DFT results

GdPd2In in Fm-3m, Ca substituting for Gd, 1 in 8 / PET-OMat-S (machine-learned potential) / substitution energy: 0.5 eV
LaPtSn2 in P21/m, Al substituting for Sn (site 1 of 3), 1 in 16 / r2SCAN+SOC (remark: doubtful: it includes the strain energy of another functional's geometry) / substitution energy: -0.3 eV
TiAl3 in C2/m, Nb substituting for Ti, 1 in 9 / DFT-HSE06 / substitution energy: 0.1 eV
Ni3Ga7 in #229, Pd_Ni center, 1 in 12 / MACE-MPA-0 (machine-learned potential) / substitution energy: -0.3 eV
Ti2VCN2 in #107, O_C center, 1 in 5 / DFT-r2SCAN / substitution energy: -4.1 eV
RhAlCl6, Co_Rh center in a sheet, 1 in 4 / GAM (remark: doubtful: it includes the strain energy of another functional's geometry) / substitution energy: 0.9 eV
rocksalt ScSe in #225, N_Se center, 1 in 16 / DFT-HSE06 (remark: doubtful) / substitution energy: -0.1 eV
NbMoSe3Te in P-3m1, S substituting for Se (site 3 of 3), 1 in 18 / rVV10 / substitution energy: -0.4 eV
BaCaCuBiO5 in #99, N_O center (4-fold site), 1 in 20 / DFT-r2SCAN / substitution energy: 3.9 eV
Ru5NiAl6 in #123, Mn_Ru center (site 3 of 3), 1 in 20 / PET-OMat-S (machine-learned potential) / substitution energy: 0.5 eV
ZrCo2BSi in #107, C_B center, 1 in 5 / PET-OMAD-S (machine-learned potential) / substitution energy: 1.2 eV
Ti4Co7Ge6 in #229, Re_Ti center, 1 in 8 / DFT-HSE06 / substitution energy: 2.8 eV
ScGa5Al2N8 in #8, Si_Ga center (site 5 of 5), 1 in 10 / DFT-PBEsol / substitution energy: 0.4 eV
AgInSnTe4 in #82, Pb_Sn center, 1 in 5 / SCAN (remark: doubtful: it includes the strain energy of another functional's geometry) / substitution energy: 0.4 eV
CdHgZn2Te4 in P-4m2, Ga substituting for Hg, 1 in 4 / SCAN+rVV10 (remark: doubtful: it includes the strain energy of another functional's geometry) / substitution energy: 0.5 eV
CdHgSTe in #24, Bi_Hg center, 1 in 8 / PET-OMat-S (machine-learned potential) / substitution energy: 0.3 eV
CoAu2Cu3Sn6 in #156, Cd_Cu center (next to 1 Co, 1 Cu and 6 Sn), 1 in 9 / DFT-HSE06 (remark: doubtful: it includes the strain energy of another functional's geometry) / substitution energy: 0.4 eV
BaIn2Ir4Sn4 in #121, As_Sn center, 1 in 12 / DFT-PBEsol / substitution energy: 0.0 eV
Ga7P6As in Cm, Te substituting for P (site 4 of 6), 1 in 12 / PET-MAD-S 1.6+D3(BJ) (machine-learned potential) / substitution energy: 0.7 eV
Sn4Ge3Si5 in #6, Bi_Sn center (next to 2 Si and 2 Sn), 1 in 8 / mBEEF (remark: doubtful: it includes the strain energy of another functional's geometry) / substitution energy: 0.9 eV
Y2GaTe in R-3m, Sc substituting for Y, 1 in 14 / r2SCAN+SOC (remark: doubtful: it includes the strain energy of another functional's geometry) / substitution energy: 0.5 eV
TiRuFeGe in #216, Si_Ge center, 1 in 8 / DFT-PBEsol / substitution energy: -0.8 eV
Ag4In5 in #12, Pb_In center (10-fold site), 1 in 15 / DFT-PBEsol / substitution energy: 0.1 eV
tetragonal BaMoO4, In_Mo center, 1 in 4 / DFT-PBEsol / substitution energy: 10.1 eV
UIr2 in #227, Zr_U center, 1 in 8 / DFT-r2SCAN (remark: doubtful: it includes the strain energy of another functional's geometry) / substitution energy: -0.1 eV
Si8CGe7 in #25, Bi_Si center (site 4 of 6), 1 in 16 / DFT (LDA) (remark: doubtful: it includes the strain energy of another functional's geometry) / substitution energy: 1.5 eV
ordered Hf0.2Zr0.8Zn in #123, Ta_Hf center, 1 in 4 / r2SCAN+D3(BJ) / substitution energy: 0.9 eV
ilmenite NiTiO3 in R-3, Si substituting for Ni, 1 in 8 / DFT-PBEsol (remark: not the ground state) / substitution energy: -3.6 eV
ZnS in Cm, Si substituting for Zn (site 2 of 5), 1 in 15 / DFT-r2SCAN / substitution energy: 3.4 eV
theta-TaN, P_N center, 1 in 18 / DFT-HSE06 (remark: doubtful: it includes the strain energy of another functional's geometry) / substitution energy: 3.0 eV
MoWS2Te2 in #187, Cr_Mo center, 1 in 4 / rev-vdW-DF2 / substitution energy: 0.5 eV
beta-HgS in #216, Sb_S center, 1 in 16 / DFT-PBEsol / substitution energy: 1.4 eV